* RuAuZn₂ (P4/mmm, no. 123): r²SCAN energy above hull 6 meV/atom, cohesive energy 3.33 eV/atom, states at Fermi level 0.35 per eV per atom, unenhanced Sommerfeld coefficient 3.28 mJ/(mol K²), density 12.47 g/cm³, formation energy with spin-orbit coupling -0.177 eV/atom